DFT results

HSE12 predicts that Sr2ZnPBi (Cmc21) (at 4 GPa) has an onset energy of strong light absorption (abs. coeff. 10/μm) of 2.174 eV, a reflectance R at λ = 589 nm of 33.08 %, a refractive index at a wavelength of 589 nm of 3.651, an extinction coefficient at 589 nm of 0.437, a refractive index at a wavelength of 193 nm of 1.509 and an extinction coefficient at 193 nm of 2.079. r2SCAN+U predicts that Ti$_{3}$O(PO$_{4}$)$_{3}$ (P2$_{1}$/m) has an E$_{hull}$ of 33 meV per atom and a D$_{calc}$ of 2.97 g/cm³. r2SCAN+rVV10 predicts that La$_{2}$SiO$_{5}$ (010)/Pd (111) (remark: this method missed its lab check) has a film electronic permittivity (out-of-plane) of 3.66. DFT-r2SCAN gives DyNiB4 (I4/mmm) a Dy 5d partial density of states at the Fermi level per eV per Dy atom of 0.41, a Ni 3d partial density of states at the Fermi level per eV per Ni atom of 0.63 and a B 2p partial density of states at the Fermi level per eV per B atom of 0.14.